DFT results

Formula  Space group  System  Theory  Remark  Result
tetragonal TmAgTe2  -  -  r2SCAN and r2SCAN+rVV10  signs depend on the cell's orientation  optical-phonon contribution to the Pockels tensor element r41 1.02 pm/V; optical-phonon contribution to the Pockels tensor element r63 0.07 pm/V
Li2In2Te3S  #5  -  r2SCAN+rVV10  -  lithium electric field gradient (V_zz) -0.096 ×10²¹ V/m²; Li quadrupolar asymmetry parameter η_Q 0.28; magnitude of the Li quadrupole coupling constant 0.093 MHz; maximum lithium nuclear quadrupole resonance (NQR) frequency 0.047 MHz; indium electric field gradient (V_zz) -1.52 ×10²¹ V/m²; In quadrupolar asymmetry parameter η_Q 0.23
CsNa2NpO5  #71  -  r²SCAN  -  energy above the hull (EAH) 30 meV per atom; cohesion energy 4.76 eV atom⁻¹; crystal density 5.59 g cm⁻³; spin-orbit-corrected formation energy per atom -2.417 eV atom⁻¹
GdYCu2O4  R-3m  temperature: 300  HSE  -  4ph share of the total scattering rate of heat-carrying phonons at 300 K (HSE06 phonon BTE) 9.7 %; cutoff MFP giving half of the total lattice thermal conductivity at 300 K by the BTE with the HSE06 hybrid functional 271.4 nm
AcSbF8  #11  -  r²SCAN  -  band gap E_g neglecting spin-orbit coupling (r2SCAN) 4.87 eV
monoclinic hafnium dioxide  -  Ca–Ba defect pair (CaHf–BaHf)  HSE  -  binding energy of the complex (> 0 is attractive) for E_F at midgap -0.54 eV; binding energy of the complex (> 0 is attractive) for E_F at the CBM -0.54 eV
wurtzite gallium mononitride  -  H–Sc defect pair (H_{i}–Sc_{Ga})  HSE  shallow levels aren't counted  highest charge state in which the defect is stable 1 e; lowest stable charge state q_min -1 e
SrCaSi  #62  B-on-Si substitution (BSi)  r2SCAN with HSE06 band edges  further charges may be stable  zero-phonon line for hole capture in charge state -1 0.66 eV; Franck–Condon shift for hole capture at charge -1 0.16 eV; average phonon energy ⟨ħω⟩ for hole trapping at a defect of charge -1 23 meV; lower bound on the Huang–Rhys factor S for hole capture in charge state -1 7.3; classical activation barrier to radiationless hole capture at a centre of charge -1 0.38 eV; emission peak energy for radiative hole capture in charge state -1 0.50 eV
ZnNi3S4  #215  -  MACE-MPA-0 (machine-learned potential)  -  E_form -0.23 eV atom⁻¹
Hf3Fe2Rh3Sn3  #44  double counting: fixed, bands: r2scan, kelvin: 600  r2SCAN+DMFT at 600 K with a fixed double counting, paramagnetic  -  E_g (DMFT, paramagnetic) 0.0 eV; maximum persistent local magnetic moment along one axis in the paramagnetic state (DMFT) 0.88 μ_B; largest equal-time local moment along one axis in DMFT 1.81 μ_B
Sc4Co2Ga5  P2/m  -  r²SCAN  -  ρ × λ (worst axis) 29.4 ×10⁻¹⁶ Ω m²; transport spin polarization 18 %
FrMn(HSO4)(SO4)·2H2O  #1  -  r2SCAN+U  -  energy above the hull (EAH) 4 meV per atom; crystal density 3.46 g cm⁻³; spin-orbit-corrected formation energy per atom -1.573 eV atom⁻¹